CaMnN₃ in Cmcm
functional: r2SCAN
wavelength (dip in reflectance): 700 nm
reflectance (dip in reflectance): 42 %

Y₃RuZn₂ in P4/mmm
functional: r2SCAN
wavelength (dip in reflectance): 400 nm
reflectance (dip in reflectance): 38 %

PdSnGe in F-43m
functional: r2SCAN
wavelength (dip in reflectance): 610 nm
reflectance (dip in reflectance): 61 %

YPd₂Zn in P6₃/mmc
functional: r2SCAN
wavelength (dip in reflectance): 490 nm
reflectance (dip in reflectance): 40 %

Zr₃Al in I4/mmm
functional: r2SCAN
wavelength (dip in reflectance): 440 nm
reflectance (dip in reflectance): 54 %

YRh₄B₄ in P4₂/nmc
functional: r2SCAN
wavelength (dip in reflectance): 510 nm
reflectance (dip in reflectance): 49 %

CsYbAlSe₃ in Cmcm
functional: r²SCAN+rVV10
wavelength (dip in reflectance): 660 nm
reflectance (dip in reflectance): 15 %

PdGa2 in Fm-3m
functional: r2SCAN
wavelength (dip in reflectance): 470 nm
reflectance (dip in reflectance): 47 %

CaYRhGa in Amm2
functional: r2SCAN
wavelength (dip in reflectance): 440 nm
reflectance (dip in reflectance): 49 %

Ca2YHfSb4 in P2/m
functional: r²SCAN+rVV10
wavelength (dip in reflectance): 460 nm
reflectance (dip in reflectance): 27 %

TiPdAu₄ in C2/m
functional: r2SCAN
wavelength (dip in reflectance): 550 nm
reflectance (dip in reflectance): 57 %

Ti₄CSe₅ in C2/m
functional: r2SCAN
wavelength (dip in reflectance): 470 nm
reflectance (dip in reflectance): 31 %

La₄IrPtSe₂ in P2/m
functional: r²SCAN+rVV10
wavelength (dip in reflectance): 630 nm
reflectance (dip in reflectance): 21 %

Cr₃FeAl₂ in P4mm
functional: r2SCAN
wavelength (dip in reflectance): 690 nm
reflectance (dip in reflectance): 49 %

CaY3Se4 in Cmmm
functional: r2SCAN
wavelength (dip in reflectance): 450 nm
reflectance (dip in reflectance): 6 %

KBi₂Cl₈ in Cmmm
functional: r²SCAN+rVV10
wavelength (dip in reflectance): 650 nm
reflectance (dip in reflectance): 10 %